Calculated properties

Calculations on HP3-S$_{2}$Si with PET-OMAD-S (machine-learned potential) yield a volume of the unit cell (12 atoms) of 261.2 Å³ and a volume per atom of 21.77 Å³.
With r2SCAN+rVV10, we obtain for Al$_{2}$Se$_{4}$Sr (Cccm, no. 66) a volume of the unit cell of 742.6 Å³, a number of atoms in the cell of 28 and a volume per atom of 26.52 Å³.
With MACE-MPA-0 (machine-learned potential), we obtain for AgAlSe$_{2}$ (P-4m2, no. 115) a volume of the unit cell (Z = 1) of 101.2 Å³.
Calculations on Magnéli phase O$_{13}$Ti$_{7}$ with r2SCAN+U yield a volume of the unit cell (Z = 2) of 426.0 Å³.
Calculations on B$_{4}$InN$_{2}$P$_{3}$ (R3m, no. 160) with GFN1-xTB (tight binding) yield a volume of the unit cell (hexagonal axes) of 353.2 Å³ and a number of atoms in the cell of 30.
With DFT-PBEsol, we obtain for Ta5MoPt10 (Immm) a volume of the unit cell (32 atoms) of 497.7 Å³ and a volume per atom of 15.55 Å³.
Calculations on Ba$_{2}$Cu$_{3}$Ga (Pmm2, no. 25) with MACE-MPA-0 (machine-learned potential) yield a volume of the unit cell (6 atoms) of 157.2 Å³.
Calculations on CdHgTe$_{2}$ (R3m, no. 160) with MACE-MPA-0 (machine-learned potential) yield a volume of the unit cell (hexagonal axes) of 886.5 Å³ and a number of formula units Z of 6.
With DFT-PBEsol, we obtain for rock-salt LaTe (Fm-3m, no. 225) a volume of the unit cell (8 atoms) of 260.9 Å³ and a volume per atom of 32.61 Å³.
Calculations on GeTaY (P4/nmm, no. 129) with DFT-PBEsol yield a volume of the unit cell (6 atoms) of 123.0 Å³.
Calculations on Bi$_{2}$GeSe$_{4}$ (R-3m, no. 166) with DFT (LDA) yield a volume of the unit cell (hexagonal axes, 21 atoms) of 510.4 Å³ and a volume per atom of 24.30 Å³.
Calculations on Cd$_{2}$MgSe$_{2}$Te (P3m1, no. 156) with MACE-MPA-0 (machine-learned potential) yield a volume of the unit cell of 189.7 Å³ and a number of formula units Z of 1.
With r2SCAN+rVV10, we obtain for BiSc4Te3 (P-6m2) a volume of the unit cell of 207.3 Å³ and a number of formula units Z of 1.
With rVV10, we obtain for HfNbSe$_{3}$Te (Pm, no. 6) a volume of the unit cell (Z = 2) of 304.4 Å³.
With rev-vdW-DF2, we obtain for S$_{8}$SnZr$_{3}$ (Imm2, no. 44) a volume of the unit cell (24 atoms) of 534.1 Å³.
Calculations on As$_{2}$Hg$_{3}$ (Pn-3m, no. 224) with DFT-PBE yield a volume of the unit cell of 284.9 Å³, a number of formula units Z of 2 and a volume per atom of 28.49 Å³.
Calculations on Mg6Tl2N (Fm-3m, no. 225) with optPBE-vdW yield a volume of the unit cell of 712.2 Å³ and a number of atoms in the cell of 36.
Calculations on In$_{2}$Ni (Fm-3m, no. 225) with DFT-r2SCAN yield a volume of the unit cell (Z = 4) of 234.3 Å³.
With DFT-r2SCAN, we obtain for Sr2IrSiSe6 (P21) a volume of the unit cell (80 atoms) of 2079 Å³.
Calculations on B$_{4}$Hf$_{3}$Ti (Cmmm, no. 65) with DFT-PBEsol yield a volume of the unit cell of 211.6 Å³, a number of atoms in the cell of 16 and a volume per atom of 13.23 Å³.
With DFT-PBEsol, we obtain for LaOY$_{2}$Zr (P4/mmm, no. 123) a volume of the unit cell (5 atoms) of 113.7 Å³.
With DFT-r2SCAN, we obtain for Ca2Pd5Au2Bi (P4/mbm) a volume of the unit cell (Z = 2) of 388.0 Å³ and a volume per atom of 19.40 Å³.
Calculations on BeHgN$_{4}$Si$_{2}$ (C222, no. 21) with DFT-PBEsol yield a volume of the unit cell of 238.0 Å³, a number of atoms in the cell of 16 and a volume per atom of 14.88 Å³.
Calculations on O$_{4}$ScV (Cmcm, no. 63) with SevenNet-0+D3(BJ) (machine-learned potential) yield a volume of the unit cell (24 atoms) of 315.2 Å³ and a volume per atom of 13.14 Å³.
Calculations on SrTe (R3m, no. 160) with rSCAN yield a volume of the unit cell (hexagonal axes, Z = 6) of 457.8 Å³.
Calculations on NiPd2Sn6 (P21/c) with DFT-r2SCAN yield a volume of the unit cell (Z = 2) of 382.9 Å³ and a volume per atom of 21.27 Å³.
Calculations on CsCl-type YZn with DFT-r2SCAN yield a volume of the unit cell of 45.26 Å³ and a number of atoms in the cell of 2.
Calculations on SiZr$_{2}$ (I4/mcm, no. 140) with DFT-PBEsol yield a volume of the unit cell (12 atoms) of 226.6 Å³.
Calculations on MoO$_{4}$Pb (I4$_{1}$/amd, no. 141) with r2SCAN0 yield a volume of the unit cell of 406.8 Å³ and a number of formula units Z of 4.
With rVV10, we obtain for theta-TaN (P-6m2) a volume of the unit cell of 22.33 Å³ and a number of formula units Z of 1.
With SevenNet-l3i5+D3(BJ) (machine-learned potential), we obtain for wurtzite CdSe (P6$_{3}$mc, no. 186) a volume of the unit cell (Z = 2) of 115.2 Å³ and a volume per atom of 28.79 Å³.
With DFT-PBEsol, we obtain for B$_{4}$Fe$_{3}$Mo (P-1, no. 2) a volume of the unit cell (Z = 2) of 136.2 Å³ and a volume per atom of 8.510 Å³.